Calculated properties

formula & symmetry & theory & remark & result \\
\hline
NbTaW & Imma & HSE06 & - & volume of the unit cell (Z = 4) 216.6 Å³ \\
WSi2 & Fmmm & PBEsol & - & volume of the unit cell 160.4 Å³; number of atoms in the cell 12 \\
BSiTa2 & P63/mmc & r2SCAN & - & volume of the unit cell 114.2 Å³; number of formula units Z 2 \\
BaMgLa2O5 & Immm & HSE06 & - & volume of the unit cell 278.1 Å³; number of atoms in the cell 18 \\
Cu2GaInNi4 & I4/mmm & PET-OMat-S (machine-learned potential) & - & volume of the unit cell 200.5 Å³; number of atoms in the cell 16; volume per atom 12.53 Å³ \\
V3Al & Pm-3n & PBEsol & - & volume of the unit cell (Z = 2) 108.1 Å³ \\
CoGa3 & P42/mnm & r2SCAN & - & volume of the unit cell 244.5 Å³; number of formula units Z 4; volume per atom 15.28 Å³ \\
Sn3PO4F3 & R3 & LDA & - & volume of the unit cell (hexagonal axes, 33 atoms) 489.5 Å³ \\
Cs3NbSe2Te2 & Fmm2 & PBEsol & - & volume of the unit cell 1380 Å³; number of formula units Z 4 \\
FePt5Rh2 & Fmmm & r2SCAN & - & volume of the unit cell (32 atoms) 470.4 Å³ \\
AuHf3N & Pm-3m & r2SCAN & - & volume of the unit cell 84.33 Å³; number of formula units Z 1 \\
Ba2MnFeO6 & P4/mmm & PET-OMat-S (machine-learned potential) & - & volume of the unit cell (Z = 1) 130.3 Å³; volume per atom 13.03 Å³ \\
TaNbMo2 & P4/mmm & PBEsol & - & volume of the unit cell 65.20 Å³; number of formula units Z 1 \\
GePtS & Pca21 & r²SCAN+rVV10 & - & volume of the unit cell (Z = 4) 203.3 Å³; volume per atom 16.94 Å³ \\
W3MoSi8 & C2/m & PBEsol & - & volume of the unit cell 321.4 Å³; number of formula units Z 2; volume per atom 13.39 Å³ \\
high-temperature tetragonal La2NiO4 & - & PBEsol & not the ground state; doubtful & volume of the unit cell (14 atoms) 181.0 Å³; volume per atom 12.93 Å³ \\
LiRh6Si4 & P-6m2 & PBEsol & - & volume of the unit cell 152.1 Å³; number of atoms in the cell 11 \\
CuSe3V & Pnma & r²SCAN+D4 & - & volume of the unit cell 402.4 Å³; number of formula units Z 4 \\
Sr2PdGa2 & C2/m & r2SCAN & - & volume of the unit cell (Z = 4) 524.6 Å³; volume per atom 26.23 Å³ \\
La3YPd4O10 & Pm & r2SCAN & - & volume of the unit cell 246.0 Å³; number of atoms in the cell 18 \\
AlAs2Bi5In6 & Cm & SevenNet-0 (machine-learned potential) & - & volume of the unit cell 1001 Å³; number of formula units Z 2; volume per atom 35.76 Å³ \\
SrPt2Ag3 & P6/mmm & BEEF-vdW & - & volume of the unit cell 128.4 Å³; number of atoms in the cell 6; volume per atom 21.41 Å³ \\
AsBaCaP & P3m1 & BEEF-vdW & - & volume of the unit cell 123.4 Å³; number of formula units Z 1; volume per atom 30.86 Å³ \\
Hf5Si2Sn & I4/mcm & PET-OMat-S (machine-learned potential) & - & volume of the unit cell 627.9 Å³; number of atoms in the cell 32; volume per atom 19.62 Å³ \\